Q: What does r2SCAN+rVV10 give for Bi(IO3)(SO4) [P21/c]?
A: The net magnetic moment is 0.0 μB/atom.

Q: What does r2SCAN+rVV10 give for C14H12MnNO3 [P-1]?
A: The net magnetic moment is 0.0 μB/atom.

Task: estimate the rev-vdW-DF2 result for ZrMoO5 [P4/nmm].
Answer: net magnetic moment 0.0 μB/atom

Q: What does r2SCAN give for Y2Rh2Si [C2/c]?
A: The net magnetic moment is 0.0 μB/atom.

Task: estimate the r2SCAN result for Am9O16 [P-1].
Answer: net magnetic moment 2.0 μB/atom

Q: What does r2SCAN give for half-Heusler UNiSn?
A: The net magnetic moment is 0.0 μB/atom.

Q: What does r2SCAN give for YVSn [P4/nmm]?
A: The net magnetic moment is 0.0 μB/atom.

Task: estimate the r2SCAN result for LaNbO4 [P3121].
Answer: net magnetic moment 0.0 μB/atom

Q: What does r2SCAN+rVV10 give for ZrWO4 [I41/amd]?
A: The net magnetic moment is 0.0 μB/atom.

Task: estimate the r2SCAN+rVV10 result for GdScCl6 [C2].
Answer: net magnetic moment 0.9 μB/atom

Q: What does r2SCAN+rVV10 give for GeS2F12 [Pnnm]?
A: The net magnetic moment is 0.0 μB/atom.

Q: What does PBEsol give for PdCoPt4 [Pmmm]?
A: The net magnetic moment is 0.5 μB/atom.